Simulation summary

1. Cu2 S1 Se3 Sn1 Zn1 (P1, triclinic), Vac_{Sn}: r2SCAN with HSE06 band edges (remark: further charges may be stable) transition level above valence band (+2/+1) 0.20 eV, transition level below conduction band (+2/+1) 0.71 eV, transition level above valence band (+1/-2) 0.59 eV, transition level below conduction band (+1/-2) 0.32 eV
2. Cd1 P1 Sb1 Sn1 (Cc, monoclinic), In_{Cd}: hybrid DFT (HSE06) transition level above valence band (+1/0) 0.59 eV, transition level below conduction band (+1/0) 0.00 eV